Calculated properties

Mo1 Pd1 Rh6 (space group #123) by DFT-r2SCAN → volume-specific absorption cross-section σ_abs/V of a small sphere in H₂O (400–700 nm) 6.8 μm²/μm³, volume-specific absorption cross-section σ_abs/V of a small sphere in H₂O (700–1350 nm) 2.0 μm²/μm³
LaScS2 (space group R3m) by DFT-r2SCAN → volume-specific absorption cross-section σ_abs/V of a small sphere in H₂O (400–700 nm) 33 μm²/μm³, volume-specific absorption cross-section σ_abs/V of a small sphere in H₂O (700–1350 nm) 8.2 μm²/μm³
Hf4 Rh3 Ru1 (space group #123) by DFT-r2SCAN → volume-specific absorption cross-section σ_abs/V of a small sphere in H₂O (400–700 nm) 17 μm²/μm³, volume-specific absorption cross-section σ_abs/V of a small sphere in H₂O (700–1350 nm) 7.7 μm²/μm³
Ce1 S2 (space group #62) by DFT-r2SCAN → volume-specific absorption cross-section σ_abs/V of a small sphere in H₂O (400–700 nm) 3.3 μm²/μm³, volume-specific absorption cross-section σ_abs/V of a small sphere in H₂O (700–1350 nm) 0.86 μm²/μm³
Au1 Ni2 Y2 (space group #65) by DFT-r2SCAN → volume-specific absorption cross-section σ_abs/V of a small sphere in H₂O (400–700 nm) 20 μm²/μm³, volume-specific absorption cross-section σ_abs/V of a small sphere in H₂O (700–1350 nm) 6.1 μm²/μm³
Mg5Pt2Bi2 (space group Cmce) by DFT-r2SCAN → volume-specific absorption cross-section σ_abs/V of a small sphere in H₂O (400–700 nm) 14 μm²/μm³, volume-specific absorption cross-section σ_abs/V of a small sphere in H₂O (700–1350 nm) 3.7 μm²/μm³
YCu2Zn10 (space group Fmmm) by DFT-r2SCAN → volume-specific absorption cross-section σ_abs/V of a small sphere in H₂O (400–700 nm) 13 μm²/μm³, volume-specific absorption cross-section σ_abs/V of a small sphere in H₂O (700–1350 nm) 3.9 μm²/μm³
Ag3 B1 O3 (space group #155) by DFT-r2SCAN → volume-specific absorption cross-section σ_abs/V of a small sphere in H₂O (400–700 nm) 10 μm²/μm³, volume-specific absorption cross-section σ_abs/V of a small sphere in H₂O (700–1350 nm) 4.7 μm²/μm³
EuGe2 (space group Cmmm) by DFT-r2SCAN → volume-specific absorption cross-section σ_abs/V of a small sphere in H₂O (400–700 nm) 19 μm²/μm³, volume-specific absorption cross-section σ_abs/V of a small sphere in H₂O (700–1350 nm) 5.1 μm²/μm³
Ag3 Cu1 Sc2 (space group #99) by DFT-r2SCAN → volume-specific absorption cross-section σ_abs/V of a small sphere in H₂O (400–700 nm) 19 μm²/μm³, volume-specific absorption cross-section σ_abs/V of a small sphere in H₂O (700–1350 nm) 7.1 μm²/μm³
Ga1 Pt1 Sr2 (space group #160) by r2SCAN+rVV10 → volume-specific absorption cross-section σ_abs/V of a small sphere in H₂O (400–700 nm) 43 μm²/μm³, volume-specific absorption cross-section σ_abs/V of a small sphere in H₂O (700–1350 nm) 12 μm²/μm³
BaCaIrGa (space group R3m) by r2SCAN+rVV10 → volume-specific absorption cross-section σ_abs/V of a small sphere in H₂O (400–700 nm) 27 μm²/μm³, volume-specific absorption cross-section σ_abs/V of a small sphere in H₂O (700–1350 nm) 11 μm²/μm³